Crystal; Symmetry; Theory; Remark; Result
LaSiGeTaO8; I-4m2; PBEsol; -; "conventional cell volume 291.3 Å³; number of atoms in the cell 24; volume per atom 12.14 Å³"
Cu2BeSnSe4; I-4; r2SCAN; -; conventional cell volume (16 atoms) 344.6 Å³
AuGa15As15I; Pm; r2SCANh; -; conventional cell volume (Z = 1) 745.6 Å³
Ti3B4; Immm; SOGGA; -; "conventional cell volume 132.6 Å³; number of atoms in the cell 14"
Al12W; Im-3; r2SCAN; -; "conventional cell volume 428.5 Å³; number of formula units Z 2"
Y5SeP4; R-3m; PET-MAD-S 1.6 (machine-learned potential); -; "conventional cell volume (hexagonal axes, 30 atoms) 699.2 Å³; volume per atom 23.31 Å³"
Co5Fe2; R-3m; PBEsol; -; conventional cell volume (hexagonal axes, Z = 3) 220.3 Å³
InTe; I4/mcm; LDA; -; conventional cell volume (16 atoms) 482.8 Å³
AsMn2SbO6; R3m; MACE-MPA-0 (machine-learned potential); -; conventional cell volume (hexagonal axes, 30 atoms) 404.6 Å³
ZrSi2; P21/m; HISS; -; "conventional cell volume 98.61 Å³; number of atoms in the cell 6"
SnY2CaO; P4/mmm; rSCAN; -; "conventional cell volume 108.5 Å³; number of formula units Z 1"
RuNbSb half-Heusler; -; r2SCAN+SOC; -; conventional cell volume (12 atoms) 233.9 Å³
Fe5Mo; P-62m; MACE-MPA-0 (machine-learned potential); -; "conventional cell volume 72.10 Å³; number of atoms in the cell 6"
CsGeB3O7; Pna21; r2SCAN; -; conventional cell volume (48 atoms) 662.4 Å³
Fe2Rb2O5; C2/m; r2SCAN+U; -; "conventional cell volume 270.0 Å³; number of formula units Z 2; volume per atom 15.00 Å³"
wurtzite LiI; -; HSE06; -; "conventional cell volume 131.3 Å³; number of atoms in the cell 4; volume per atom 32.84 Å³"
CrTlNa2Br6; R3; r2SCAN+U+rVV10; -; "conventional cell volume (hexagonal axes) 886.5 Å³; number of atoms in the cell 30; volume per atom 29.55 Å³"
Zr2Ni6Cu; C2/m; r2SCAN; -; "conventional cell volume 230.0 Å³; number of formula units Z 2"
SnAgLi2; F-43m; rev-vdW-DF2; -; "conventional cell volume (16 atoms) 290.3 Å³; volume per atom 18.14 Å³"
AgCuCl2; P4/mmm; PBE; -; conventional cell volume (4 atoms) 79.08 Å³
Ni3Sb; Pm-3m; LDA; -; "conventional cell volume 48.13 Å³; number of atoms in the cell 4"
rock-salt LaSb; -; AM05; -; "conventional cell volume 269.5 Å³; number of formula units Z 4"
V2ScN2Br; P-6m2; PBE; -; "conventional cell volume 78.90 Å³; number of formula units Z 1"
orthorhombic Bi2SiO5; Cmc21; r2SCAN+rVV10; -; "conventional cell volume 439.0 Å³; number of formula units Z 4"
AlCdHf4C2; P-6m2; PBE; -; "conventional cell volume (Z = 1) 138.1 Å³; volume per atom 17.26 Å³"
LaBaSe2; R-3m; r2SCAN; -; "conventional cell volume (hexagonal axes) 382.9 Å³; number of atoms in the cell 12"
In2NP; Pmc21; PBEsol; -; "conventional cell volume 159.4 Å³; number of formula units Z 2"
Hf2FePd9; P-3m1; MACE-MPA-0 (machine-learned potential); not the ground state; "conventional cell volume 190.1 Å³; number of atoms in the cell 12"
Y2BaS4; Pnma; r2SCAN; -; conventional cell volume (Z = 4) 723.2 Å³
K8Li8Cd3S11; P3m1; r2SCAN+rVV10; -; "conventional cell volume 679.2 Å³; number of formula units Z 1"
AgLiKCl3; P21/m; r2SCAN+rVV10; -; "conventional cell volume (Z = 2) 277.7 Å³; volume per atom 23.14 Å³"
OsSb2; Pnnm; r2SCAN+rVV10; -; "conventional cell volume 128.7 Å³; number of atoms in the cell 6"